First-principles data

| Compound | Symmetry | System | Method | Remark | Result |
|---|---|---|---|---|---|
| CdAl4As4S | R3m, rhombohedral | - | SevenNet-l3i5 (machine-learned potential) | without LO-TO splitting | top optical phonon 407 cm-1 |
| Hf2GaC | P63/mmc, hexagonal | - | r2SCAN | - | density 11.24 g/cm³; energy above competing phases 20 meV/atom; cohesive energy 6.69 eV/atom; states at Fermi level 0.25 per eV per atom |
| CaLaAuSi3 | Fmmm, orthorhombic | - | r2SCAN | - | volume 21.9 Å³/atom |
| Y3Ga4Al4 | Immm, orthorhombic | - | r2SCAN | - | colour CIELAB (L*) 81; colour CIELAB (a*) -1; colour CIELAB (b*) -3; colour CIELAB (C*) 3 |
| Ti2Mo2Se5Te3 | P3m1, trigonal | +2% biaxial strain in the (0001) plane | vdW-DF3-opt1 | - | volume 23.3 Å³/atom |
| Mg4IrAu2 | R-3m, rhombohedral | - | r2SCAN | - | plasma frequency 5.27 eV; rms Fermi velocity 7.18 ×10⁵ m/s; resistivity times mean free path 13.1 ×10⁻¹⁶ Ω m²; lowest plasma frequency 4.52 eV; highest plasma frequency 5.61 eV; resistivity times mean free path along best axis 11.9 ×10⁻¹⁶ Ω m² |
| La2Cu7Al12 | P-3, trigonal | - | r2SCAN | - | resistivity times mean free path along worst axis 26.8 ×10⁻¹⁶ Ω m² |
| YMoN3 | Pmc21, orthorhombic | (010) surface, 11.8 Å film | r2SCAN | - | surface energy 1.01 J/m2 |
| CaLaMnNbO6 | P21, monoclinic | - | HSE06 | - | calculated band gap 3.40 eV |
| SbSO | I4/mmm, tetragonal | -1% uniaxial strain along [110] | HSE06 | - | lowest optical phonon at the zone centre (negative if imaginary) -108.5 cm⁻¹ |
| Rb2KAlAs2 | Ibam, orthorhombic | - | r²SCAN+rVV10 | - | elastic constant (C44) 9.4 GPa; elastic constant (C55) 16.2 GPa; elastic constant (C66) 10.0 GPa |
| Bi4NiS7 | C2/m | - | r2SCAN | - | field gradient Vzz (Ni) -8.51 ×10²¹ V/m²; field gradient's asymmetry (Ni) 0.02; quadrupole coupling size (Ni) 33.3 MHz; highest NQR line (Ni) 16.7 MHz |
| Sr3La3Sn4 | Amm2 | - | r2SCAN | - | shear modulus 29.1 GPa; Young's modulus 71.1 GPa; Poisson ratio 0.22; density 5.46 g/cm³; hydrostatic bulk modulus 42.1 GPa; universal anisotropy index 0.11 |
| Fe2IrPt | P4/mmm, tetragonal | - | r2SCAN | - | interband ε2 (0.5 eV) 29; interband ε2 (0.75 eV) 26; interband ε2 (1 eV) 37; interband ε2 (1.25 eV) 47; interband ε2 (1.5 eV) 41; interband ε2 (2 eV) 42 |
| KNaAl2Si2 | P4mm, tetragonal | - | r2SCAN | - | energy of formation -0.14 eV/atom |
| Cu2WO4 | P-1, triclinic | oxygen-site vacancy, site 2i at 0.49 0.45 0.66 | r²SCAN with HSE06 band edges | further charges may be stable | zero phonon line (electron capture at charge +1) 1.19 eV; relaxation energy (electron capture at charge +1) 0.45 eV; mean phonon energy (electron capture at charge +1) 43 meV; lower bound on the Huang Rhys factor (electron capture at charge +1) 10.4; classical barrier to nonradiative capture (electron capture at charge +1) 0.31 eV; emission peak if radiative (electron capture at charge +1) 0.75 eV |